{"formula": "Ba2H2Se", "sg": "I4/mmm", "case": "-1% equibiaxial strain in (100)", "xc": "HISS", "volume [Å³/atom]": 23.7}
{"formula": "LiGaSi", "sg": "F-43m", "case": "at 300 K", "xc": "r²SCAN", "frequency below which heat is carried in 100 nm grains (50%) [cm-1]": 94, "frequency below which heat is carried in 100 nm grains (90%) [cm-1]": 165}
{"formula": "Ca6SeTe5", "sg": "C2/m", "xc": "r²SCAN+rVV10", "distance to the next valence band [eV]": 0.00}
{"formula": "Na2ZnU2(C2O4)6·4H2O", "sg": "P-1", "xc": "r²SCAN+U shifted to the HSE06 gap", "refractive index at 589 nm (at 21° from b)": 1.66, "refractive index at 589 nm (at 40° from a)": 1.68, "refractive index at 589 nm (at 26° from c)": 1.74}
{"formula": "C12H11NO2", "sg": "P-1", "xc": "r²SCAN+rVV10", "electron density of states mass [m_e]": 6.0, "effective density of conduction states at 300 K [per cm³]": 3.7e+20, "distance to the next conduction band [eV]": 0.33, "hole mass [m_e]": 9.5, "hole density of states mass [m_e]": 12, "effective density of valence states at 300 K [per cm³]": 1.1e+21}
{"formula": "Sr2Zr3O8", "sg": "C2/m", "xc": "r²SCAN", "electron mass (at 6° from c) [m_e]": 0.80, "electron mass (along b) [m_e]": 1.5, "electron mass (at 6° from the normal to the bc plane) [m_e]": 3.3}
{"formula": "Cl2CsILi2", "sg": "P2_1/m", "xc": "evGW@r²SCAN", "theoretical band gap [eV]": 8.08}
{"formula": "ordered Cd0.25Zn0.5Hg0.25S", "sg": "I-4", "xc": "PET-MAD-S 1.6 (machine-learned potential)", "shear modulus (Hill average) [GPa]": 22.30, "Young's modulus (Hill average) [GPa]": 60.11, "elastic constant C11 [GPa]": 84.66, "elastic constant C12 [GPa]": 58.01, "elastic constant C13 [GPa]": 57.07, "elastic constant C33 [GPa]": 79.54}
{"formula": "GaRuY4", "sg": "C2/c", "case": "99Ru Mössbauer resonance", "xc": "r²SCAN", "isomer shift against Ru metal (Ru) [mm/s]": 0.18, "quadrupole coupling (Ru) [mm/s]": -1.04, "field gradient Vzz (Ru) [×10²¹ V/m²]": -13.5, "field gradient's asymmetry (Ru)": 0.66}
{"formula": "Ag2Ba3Zn", "sg": "P4/mmm", "xc": "r²SCAN", "energy of formation [eV/atom]": -0.20}
{"formula": "C15H12AgF3N4O3S", "sg": "P-1", "xc": "r²SCAN+rVV10", "electron mass (at 19° from [111]) [m_e]": 2.7, "electron mass (at 16° from [10−1]) [m_e]": 8.2, "electron mass (at 18° from [1−11]) [m_e]": 20}
{"formula": "Mn2Nb2O7", "sg": "C2/m", "xc": "r²SCAN+U", "shear modulus [GPa]": 30.9, "Young's modulus [GPa]": 84.4, "Poisson ratio": 0.36, "density [g/cm³]": 4.32, "hydrostatic bulk modulus [GPa]": 92.6, "universal anisotropy index": 0.96}
{"formula": "In2O3", "sg": "C2/m", "xc": "GGA-PBEsol", "highest zone-centre vibration of the computed cell [cm⁻¹]": 626.9}
{"formula": "La2Pd4ScSn3", "sg": "P-4m2", "xc": "r²SCAN", "quadrupole coupling size (Sc) [MHz]": 22.0, "highest NQR line (Sc) [MHz]": 4.72}
{"formula": "Ag7Cu2", "sg": "C2/m", "xc": "r²SCAN", "volume [Å³/atom]": 16.0}
{"formula": "O6Pb4Ti", "sg": "Cc", "xc": "r²SCAN", "theoretical band gap [eV]": 2.78}
{"formula": "CaCu3O4", "sg": "Pm-3n", "xc": "r²SCAN", "mean spins with what they induce (Cu) [μB]": 0.72}
{"formula": "Ti2Sb", "sg": "P4/nmm", "xc": "r²SCAN", "electrons per atom (filled shells, Ti 3d)": 3.0, "band centre from the Fermi level (filled shells, Ti 3d) [eV]": -1.50, "electrons per atom (filled shells, Sb 5s)": 1.5, "band centre from the Fermi level (filled shells, Sb 5s) [eV]": -10.47, "electrons per atom (filled shells, Sb 5p)": 3.9, "band centre from the Fermi level (filled shells, Sb 5p) [eV]": -3.82}
{"formula": "Au3HP4Si4", "sg": "P6_3mc", "xc": "r²SCAN", "shear modulus [GPa]": 30, "Young's modulus [GPa]": 77}
{"formula": "IrNi2PtRh4", "sg": "P4/mmm", "xc": "r²SCAN", "states at Fermi level with spin-orbit coupling [per eV per atom]": 1.20, "cohesive energy with spin-orbit coupling [eV/atom]": 5.23}
{"formula": "C6H12O14P2Zn", "sg": "P-1", "case": "n-type conduction", "xc": "HSE06 with spin–orbit coupling", "Seebeck coefficient at 300 K (doping 1e+18 per cm³) [μV/K]": -688, "Seebeck coefficient at 300 K (doping 1e+19 per cm³) [μV/K]": -490, "Seebeck coefficient at 300 K (doping 1e+20 per cm³) [μV/K]": -290, "Seebeck coefficient at 300 K (doping 1e+21 per cm³) [μV/K]": -88}
{"formula": "Ge2O6Zr", "sg": "P-31m", "xc": "HSE", "theoretical smallest direct gap [eV]": 5.525}
{"formula": "Ba3PtO5", "sg": "P4/mbm", "xc": "HSE", "theoretical least direct gap [eV]": 0.26}
{"formula": "huntite-type YGa3(BO3)4", "sg": "R32", "xc": "r²SCAN", "mean on site force constant (Y) [N/m]": 197, "mean on site force constant (Ga) [N/m]": 286, "mean on site force constant (B) [N/m]": 629, "mean on site force constant (O) [N/m]": 359}